Compound, Space group, Case, Theory, Remark, Result
CsInW2O8, P-3m1, -, HSE06, -, calculated E_gap 6.40 eV
C10H12BN3O2, Pc, -, r2SCAN+rVV10, -, number of electrons in occupied 2p states per C atom 2.8; C 2p-band center vs. VBM (occupied states) -4.62 eV; number of electrons in occupied 1s states per H atom 0.6; H 1s-band center vs. VBM (occupied states) -5.55 eV; number of electrons in occupied 2p states per B atom 1.5; B 2p-band center vs. VBM (occupied states) -5.08 eV
gold(III) oxide, Fdd2, "carbon on the oxygen site (CO), site 16b, x/a = 0.02, y/b = 0.33, z/c = 0.13", r2SCAN with HSE06 band edges, further charges may be stable, number of unpaired electrons per defect of charge 0 0.00; number of unpaired electrons per defect of charge -1 1
RbTaSCl4, C2, -, DD-r2SCANH, -, calculated E_gap 4.79 eV
WRu4NiAl2, R-3m, +2.4% biaxial strain in the (10-10) plane, PBEsol+DMFT, -, maximum long-time d-shell magnetic moment in the paramagnetic phase 0.252 μ_B; largest instantaneous d-shell moment m_inst 1.477 μ_B; ratio of the quasiparticle effective mass to the band mass 1.370
YPd7As2, I4/mmm, -, r2SCAN, -, imaginary dielectric function ε2 (interband only) at 3 eV 13; imaginary dielectric function ε2 (interband only) at 5 eV 8.2
CsNiUTe3, Cmcm, -, r2SCAN+rVV10, -, D(EF) 0.28 per eV per atom
Ni3Pt2Ag, Cm, in the Ru3Pt2Ag lattice, PBEsol+DMFT, -, maximum long-time d-shell magnetic moment in the paramagnetic phase 0.581 μ_B; largest instantaneous d-shell moment m_inst 1.065 μ_B; ratio of the quasiparticle effective mass to the band mass 2.554
Rb3LaPu2S6, C2/m, -, r2SCAN+rVV10, -, ΔHf -2.03 eV atom⁻¹
Sr4CuRu3O12, I4/mmm, -, r2SCAN+U, -, N_4d(EF) of Sr in states/(eV·Sr atom) 0.006; N_3d(EF) of Cu in states/(eV·Cu atom) 0.004; N_4d(EF) of Ru in states/(eV·Ru atom) 0.23; N_2p(EF) of O in states/(eV·O atom) 0.034
Ta4Pt5Pd, P4/mmm, uniaxially strained by +4.5% along [100], r2SCAN, -, cell parameter along the c axis 19.85 Å; ρ_calc 18.46 g/cm³; average distance from each atom to its closest neighbor 2.778 Å; min. Pd–1NN distance 2.787 Å; largest Pd–ligand distance in the first coordination shell 2.936 Å; average lateral strain -1.330 %
Ca3Rh6Sn5, Pmmn, -, r2SCAN, -, mean Ca Bader volume 13.7 Å^3; mean Rh Bader volume 22.3 Å^3; mean Sn Bader volume 22.9 Å^3
TiFe3Ga2, P4/mmm, -, PBEsol, -, DOS near EF (about ±0.2 eV) 0.850 states/eV per atom; spin polarization ratio near the Fermi energy -54.91 %; maximum site-projected spin moment 1.220 μ_B
KCuPuSeS2, P21/m, -, r2SCAN+rVV10, -, free-carrier plasma frequency 0.87 eV; Fermi-surface rms average of vF 1.17 ×10⁵ m/s; interconnect figure of merit ρλ 107 ×10⁻¹⁶ Ω m²; minimum unscreened plasma frequency 0.08 eV; maximum plasma frequency 1.41 eV; figure of merit ρλ along the optimal transport axis 52.7 ×10⁻¹⁶ Ω m²
HfSnO4, I-4m2, -, r2SCAN, -, average on-site IFC (Hf) 421 N/m; average on-site IFC (Sn) 425 N/m; average on-site IFC (O) 233 N/m
ordered Cd0.125Zn0.875Se, F-43m, "selenium antisite on the cadmium site (SeCd), in the growth regime where the defect forms most readily", r2SCAN with HSE06 band edges, further charges may be stable, formation energy ΔEf with the Fermi level at the center of the bandgap 1.60 eV